tetragonal Ga4Co6OsMn (I4/mmm, no. 139) | PBEsol+DMFT | linear specific heat coefficient γ: 67.16 mJ/(mol K²)
orthorhombic Al2CoY (Cmcm, no. 63) | PBEsol+DMFT | linear specific heat coefficient γ: 8.616 mJ/(mol K²)